[r²SCAN] GdNb2Mo3H4 [P4/mmm]: mass per unit volume = 8.65 g/cm³, E_coh per atom = 4.57 eV atom⁻¹, density of states at the Fermi energy = 0.32 per eV per atom
[r²SCAN] CrS [P6₃/mmc]: mass per unit volume = 4.37 g/cm³, ΔE vs. competing phases = 27 meV/atom, E_coh per atom = 4.09 eV atom⁻¹, density of states at the Fermi energy = 0.40 per eV per atom; vs experiment: density = 4.85 g/cm³ (hexagonal); CrS (phase not stated): cohesive energy = 824 kJ/mol, or 4.27 eV per atom (heats of formation)
[r²SCAN] KCuTe [P6₃/mmc]: mass per unit volume = 4.44 g/cm³, ΔE vs. competing phases = -15 meV/atom, E_coh per atom = 3.04 eV atom⁻¹
[r²SCAN] CsAsF₆ [R3̄]: mass per unit volume = 3.94 g/cm³, ΔE vs. competing phases = -290 meV/atom, E_coh per atom = 3.77 eV atom⁻¹
[r2SCAN+rVV10] Na₂PtC₂ [P3̄m1]: mass per unit volume = 4.97 g/cm³, ΔE vs. competing phases = 24 meV/atom, E_coh per atom = 4.85 eV atom⁻¹
[r2SCAN+rVV10] defect chalcopyrite CdAl₂S₄: mass per unit volume = 3.13 g/cm³, ΔE vs. competing phases = -29 meV/atom, E_coh per atom = 4.17 eV atom⁻¹; vs experiment: density = 3.06 g/cm³ (thiogallate)
[r²SCAN] CeThPoO₆ [Cm]: mass per unit volume = 8.96 g/cm³, ΔE vs. competing phases = 37 meV/atom, E_coh per atom = 6.20 eV atom⁻¹
[PBE] Rb2Mn5S6 [F222]: mass per unit volume = 3.23 g/cm³, ΔE vs. competing phases = -28 meV/atom, E_coh per atom = 3.90 eV atom⁻¹
[r²SCAN] TiRhAs [F4̄3m]: mass per unit volume = 7.47 g/cm³, E_coh per atom = 5.34 eV atom⁻¹
[r2SCAN+rVV10] CsYCdTe₃ [Cmcm]: mass per unit volume = 5.37 g/cm³, ΔE vs. competing phases = -20 meV/atom, E_coh per atom = 3.64 eV atom⁻¹
[r2SCAN+rVV10] CsTaTe3 [P63/mmc]: mass per unit volume = 6.50 g/cm³, E_coh per atom = 4.07 eV atom⁻¹, density of states at the Fermi energy = 0.36 per eV per atom
[PBEsol] Na₂ClF [P4/mmm]: mass per unit volume = 2.323 g/cm³, mean nearest-neighbor separation = 2.607 Å, Cl–neighbour distance averaged over the 6 closest atoms = 2.618 Å, F–neighbour distance averaged over the 6 closest atoms = 2.618 Å